Simulation summary

| compound | space group | system | theory | remark | result |
|---|---|---|---|---|---|
| Rb2Zn3F8 | C2/m | - | r2SCAN+U, scaled to measurement | - | Eem(Mn²⁺) from r²SCAN+U 1.99 eV |
| LuPu2O6 | Immm | - | r2SCAN+U | - | CIE L* 52; CIELAB red-green coordinate a* -1; CIE b* -1; C*ab 1 |
| ordered NaNbSe1.5S0.5 | P3m1 | - | DFT (r2SCAN) | - | formation energy -1.25 eV per atom |
| Cd3In2Se3S3 | R3 | - | r2SCAN+rVV10 shifted to the HSE06 gap | - | long-wavelength index of refraction 2.39; clamped-ion dielectric permittivity ε(∞) 5.72; refractive index at 589 nm 2.65; long-wavelength refractive-index anisotropy 0.038; double refraction for 589 nm light 0.164; direct optical absorption onset E_onset at 1 μm⁻¹ 1.91 eV |
| Ba3As14 | P21/c | Ge on As's site, site 4e at 0.29 0.5 0.19 | DD-RSH-CAM | - | (+1/-1) charge transition level above the VBM 0.53 eV; (+1/-1) charge transition level below the CBM 1.29 eV |
| indium tantalate | C2/m | - | DFT (r2SCAN) | - | highest polar LO phonon frequency 996 cm^-1 |
| melt-quenched amorphous tantalum titanium oxide (Ta0.7Ti0.3O2.35) | - | - | DFT (r2SCAN) | a learned potential made the glass | static relative permittivity εr 22.808 |
| Hf3Ru4Ge | Pmmm | - | DFT (r2SCAN) | - | shear modulus μ 109 GPa; elastic modulus (E) 280 GPa; Poisson ratio 0.28; mass per unit volume 13.1 g/cm^3; K 216 GPa; universal elastic anisotropy index 0.15 |
| Ta5W2 | R-3m | (0001) face, 13.0 Å thick layer | PET-OMAD-S (machine-learned potential) | - | specific surface energy 3.21 J/m2 |
| Pt2Al | Pnma | -1.2% biaxial strain in the (010) plane | DFT (PBEsol) | - | calculated energy gap 0.00 eV |
| CoPd5 | R32 | Ir substituting for Co, site fraction 1/4 | DFT (PBEsol) | - | unit-cell edge length a 4.696 angstrom; cell length c 13.37 angstrom; average distance from the dopant site to its 12 nearest neighbors 2.731 angstrom; relative change in volume per atom 0.783 % |
| Sr2CaO3 | P-3m1 | Eu substituting for Ca | r2SCAN with HSE06 band edges | - | (+2/+1) charge transition level above the VBM 0.53 eV; (+2/+1) charge transition level below the CBM 4.34 eV; (+1/0) charge transition level above the VBM 3.12 eV; donor ionization energy (+1/0) 1.75 eV |
| NaAgGa2Te4 | I-4 | - | MACE-MPA-0 (machine-learned potential) | - | bulk modulus K 28 GPa |
| ZnGa2TeS3 | P1 | - | DFT (r2SCAN) | - | maximum Pockels coefficient r_max 5.40 pm/V; max. electro-optic FOM (n³r) 85.3 pm/V; maximum n³r/ε with ε along the applied field 8.70 pm/V |
| Sr4Cu2Fe3O8Se2 | I4/mmm | - | DFT (r2SCAN) | - | logarithmic volume derivative of the magnetic moment 0.26; K 83.2 GPa |
| Ba3SiBr2 | C2/m | - | r2SCAN+rVV10 | - | distance to the convex hull 0.0 meV/atom; E_coh 3.94 eV per atom; mass per unit volume 4.26 g/cm^3 |
| crystalline TiAlC2/zirconia stack | - | - | DFT (r2SCAN) | a learned potential made the glass | separated-electrode WF 4.244 eV; work of separation with slabs frozen at the interface geometry 3.578 J/m2 |
| ZrRh2Au | P4/mmm | - | DFT (r2SCAN) | - | unscreened Drude plasma frequency ħω_p 4.31 eV; lowest bare plasma energy over all polarisations 4.04 eV; position of the lowest plasmon resonance 12.53 eV; solar energy absorption of an opaque layer 44 %; visible transmittance T_vis at a film thickness of 10 nm 11 %; width of the hyperbolic region 0.00 eV |
| Zr3IrCu2Al3 | P-62m | - | DFT (r2SCAN) | metallic, and in good metals electrons carry most of the heat | ratio of bulk modulus to shear modulus 1.99; longitudinal elastic wave velocity (vl) 5.68 km s⁻¹; S-wave velocity VS 3.12 km s⁻¹; mean sound speed 3.48 km s⁻¹; θD 404 K; minimum lattice thermal conductivity κ_min 1.0 W m-1 K-1 |
| TiTa4Mo | C2/m | uniaxial strain ∥ [100]: +0.75% | hybrid DFT (HSE06) | - | calculated energy gap 0.00 eV |
| Ta14Ni | P42/mnm | - | DFT (r2SCAN) | - | DOS at EF 0.83 per eV per atom |
| Tl2PbPaCl8 | Pmmm | - | r2SCAN+rVV10 | - | distance to the convex hull 62 meV/atom; E_coh 3.78 eV per atom; mass per unit volume 5.35 g/cm^3; formation enthalpy with spin-orbit coupling -1.627 eV per atom |
| V4MnAl | P4/mmm | (110) face, 6.3 Å thick layer | PET-OMat-S (machine-learned potential) | - | specific surface energy 2.48 J/m2 |
| Ca3Mg2In3 | Immm | (010) face, 12.3 Å thick layer | HSE12s | doubtful: it includes the strain energy of another functional's geometry | specific surface energy 0.61 J/m2 |
| La2MnTaO6 | P21/c | - | DFT (r2SCAN) | - | cell volume per atom 13.3 Å³/atom |
| NiAs-type rhodium monotelluride | - | - | PBEsol + spin-orbit coupling | - | superconducting gap Δ 0.39 meV; superconducting gap spread 78 %; λL 46 nm; SC coherence length (ξ) 200 nm; renormalized Sommerfeld coefficient γ0(1 + λep) 4.7 mJ/(K² mol of formula units); electronic density of states N(EF) for both spin directions 0.60 per eV per atom |
| TlSr2SbO6 | P21/c | - | DFT (r2SCAN) | - | principal EFG component Vzz at the Sb site 1.00 ×10²¹ V/m²; electric field gradient asymmetry η at the antimony nucleus 0.40; magnitude of the Sb quadrupole coupling constant 13.2 MHz; position of the highest-frequency peak in the antimony NQR spectrum 3.83 MHz |
| K2MnReF12 | R-3m | - | SevenNet-0 (machine-learned potential) | - | bulk modulus K 20 GPa |
| cadmium hexafluorozirconate | P-31c | - | DFT (PBEsol) | - | formation energy -3.15 eV per atom |
| HfFePd6 | P4/mmm | -1.6% biaxial strain parallel to (001) | PET-OMat-S (machine-learned potential) | - | strain energy 5.702 meV/atom; mean in-plane stress σ∥ (positive = tensile) -3.887 GPa |
| MgSi2P2Cl2 | R-3m | (0001) face | r2SCAN+rVV10 | - | specific surface energy 0.11 J/m2 |
| Na3TeF | Pm-3m | -1.6% biaxial strain parallel to (001) | DFT (r2SCAN) | - | softest optical mode frequency at q = 0 (negative if unstable) 115.3 cm^-1 |